Formula, Symmetry, Theory, Result
RhMn3Zr4, P4/mmm, PET-OMat-S (machine-learned potential), unit cell volume (Z = 1) 132.8 Å³; volume per atom 16.60 Å³
UO2(OH)2, Aea2, r2SCAN+rVV10, unit cell volume (Z = 4) 336.6 Å³
Pt2NiFe, P4/mmm, r²SCAN, unit cell volume 54.12 Å³; number of formula units Z 1
AlNi, R-3m, GGA-PBEsol, unit cell volume (hexagonal axes) 73.11 Å³; number of formula units Z 3
MoB4, Immm, optB88-vdW, unit cell volume 85.92 Å³; number of formula units Z 2; volume per atom 8.592 Å³
RuNbO4, I-4m2, GGA-PBE, unit cell volume (Z = 2) 151.9 Å³
rutile-type ZrO2, -, DFT-LDA, unit cell volume (Z = 2) 73.71 Å³
C17H22N2O2, P1, r2SCAN+rVV10, unit cell volume (Z = 1) 354.3 Å³
In2GaP3, I-4m2, GGA-PBEsol, unit cell volume 282.5 Å³; number of atoms in the cell 12
In4Ca3O9, R32, GGA-PBEsol, unit cell volume (hexagonal axes) 662.0 Å³; number of atoms in the cell 48
Ti3Bi6TeO18, P1, r²SCAN, unit cell volume 367.1 Å³; number of formula units Z 1
ZrSi2N4, P21/m, MACE-MPA-0 (machine-learned potential), unit cell volume 176.4 Å³; number of atoms in the cell 14; volume per atom 12.60 Å³